Ba3Nb2MoO9 (space group P-3m1) was studied in r²SCAN+U, where its resistivity–mean free path product along the worst axis equals 50.4 ×10⁻¹⁶ Ω m² and its charge-current spin polarization P_j equals -100 %.
Au8Ge2Bi (space group C2/m, monoclinic) was studied in r2SCAN, where its resistivity–mean free path product along the worst axis equals 21.5 ×10⁻¹⁶ Ω m².
Within r2SCAN, calcium nickel iridium phosphide (CaNiIrP2) (space group I-4m2, tetragonal) is found to have a resistivity–mean free path product along the worst axis of 20.5 ×10⁻¹⁶ Ω m².
the Rh-Au-In compound RhAuIn2 (space group P4/mmm, tetragonal) was studied in r2SCAN, where its resistivity–mean free path product along the worst axis equals 11.8 ×10⁻¹⁶ Ω m².
calcium copper silicide (Ca2CuSi) (space group Amm2, orthorhombic) was studied in r2SCAN, where its resistivity–mean free path product along the worst axis equals 36.6 ×10⁻¹⁶ Ω m².
Zr5Sn3N (space group P63/mcm) was studied in r2SCAN, where its resistivity–mean free path product along the worst axis equals 33.5 ×10⁻¹⁶ Ω m².
the Hf-Ga compound Hf2Ga5 (space group P4/mbm, tetragonal) was studied in r2SCAN, where its resistivity–mean free path product along the worst axis equals 25.5 ×10⁻¹⁶ Ω m².
Within r2SCAN, the Ca-Pd-Sn compound Ca2Pd9Sn3 (space group Cmcm, orthorhombic) is found to have a resistivity–mean free path product along the worst axis of 20.7 ×10⁻¹⁶ Ω m².
Within r2SCAN, Ca4Mg3In (space group R-3m) is found to have a resistivity–mean free path product along the worst axis of 15.0 ×10⁻¹⁶ Ω m².
Within r2SCAN, Ca3Pd9AuB2 (space group P-3m1) is found to have a resistivity–mean free path product along the worst axis of 30.6 ×10⁻¹⁶ Ω m².
Within r²SCAN+rVV10, MnSbSe2 (space group P21/m, monoclinic) is found to have a resistivity–mean free path product along the worst axis of 133 ×10⁻¹⁶ Ω m².
the Mg-Ti-Pt compound Mg3TiPt4 (space group Pmma, orthorhombic) was studied in r2SCAN, where its resistivity–mean free path product along the worst axis equals 24.8 ×10⁻¹⁶ Ω m².
Within r2SCAN, Ti3MnCu2Al3 (space group P-62m) is found to have a resistivity–mean free path product along the worst axis of 21.6 ×10⁻¹⁶ Ω m².
the In-Ga-Sn compound In8Ga2Sn (space group C2/m, monoclinic) was studied in r2SCAN, where its resistivity–mean free path product along the worst axis equals 10.9 ×10⁻¹⁶ Ω m².
Within r2SCAN, the Co-Ni-Cu-Al compound CoNi2CuAl4 (space group R-3m, rhombohedral) is found to have a resistivity–mean free path product along the worst axis of 37.6 ×10⁻¹⁶ Ω m².
the Hf-Ag-Zn compound HfAgZn2 (space group Cmcm, orthorhombic) was studied in r2SCAN, where its resistivity–mean free path product along the worst axis equals 16.5 ×10⁻¹⁶ Ω m².
CaNiCu2 (space group R-3m) was studied in r2SCAN, where its resistivity–mean free path product along the worst axis equals 15.5 ×10⁻¹⁶ Ω m².
Within r2SCAN, Pd3Ca2GeSi4 (space group P-4m2, tetragonal) is found to have a resistivity–mean free path product along the worst axis of 38.1 ×10⁻¹⁶ Ω m².
manganese nickel arsenide (MnNi14As) (space group P4/mmm, tetragonal) was studied in r2SCAN, where its resistivity–mean free path product along the worst axis equals 11.5 ×10⁻¹⁶ Ω m² and its charge-current spin polarization P_j equals 51 %.
Within r2SCAN, Zn4Al3 (space group C2/m) is found to have a resistivity–mean free path product along the worst axis of 10.3 ×10⁻¹⁶ Ω m².
Within r2SCAN, the Sr-La-Sn compound SrLa2Sn9 (space group P4/mmm, tetragonal) is found to have a resistivity–mean free path product along the worst axis of 12.9 ×10⁻¹⁶ Ω m².
the Ca-Ag-Ga compound Ca2AgGa3 (space group Cm, monoclinic) was studied in r2SCAN, where its resistivity–mean free path product along the worst axis equals 26.4 ×10⁻¹⁶ Ω m².
FeRu3 (space group Pmm2) was studied in r2SCAN, where its resistivity–mean free path product along the worst axis equals 12.4 ×10⁻¹⁶ Ω m².
Within r2SCAN, ScNiAs2 (space group I4/mmm) is found to have a resistivity–mean free path product along the worst axis of 63.9 ×10⁻¹⁶ Ω m².